## Zr4C2SbS (space group P-6m2, #187), Hf_Zr defect (site 1 of 2), 1/16 substitution
DFT-LDA results
density of states N(E) averaged over approximately EF ± 0.4 eV: 0.390 states/eV per atom

## TmCuPb (space group P63mc)
r2SCAN meta-GGA results
remark: metallic, and in good metals electrons carry most of the heat
B/G ratio: 1.53
vl: 3.65 km/s
speed of sound (transverse waves): 2.16 km/s
mean sound velocity vm: 2.39 km/s
Debye temperature θD: 256 K
κ_min: 0.57 W/(m·K)

## AgScHfS4 (space group Imma)
r2SCAN meta-GGA results
highest polar longitudinal optical phonon frequency: 365 1/cm

## ZrTiMnIr (space group F-43m)
r2SCAN meta-GGA results
DOS at the Fermi level (SOC included): 0.20 per eV per atom
spin-orbit-corrected cohesive energy E_coh: 5.49 eV atom⁻¹

## GaNb4Se8 (space group F-43m, #216)
r2SCAN meta-GGA results
cohesive energy of the solid: 4.72 eV atom⁻¹
ρ_calc: 6.17 g/cc

## LiP2 (space group P21/c, #14)
r2SCAN+SOC results
spin-orbit-induced spin splitting in the valence band: 0.00 meV
VB spin-splitting coefficient α: 0.00 eV Å
spin-orbit-induced spin splitting in the conduction band: 0.00 meV
CB spin-splitting coefficient α: 0.00 eV Å

## GdCu2Si2 (space group I4/mmm)
r2SCAN meta-GGA results
magnetic moment per atom: 0.00 Bohr magnetons per atom

## CuCoOS (space group P21/m)
r2SCAN meta-GGA results
magnetic moment per atom: 0.00 Bohr magnetons per atom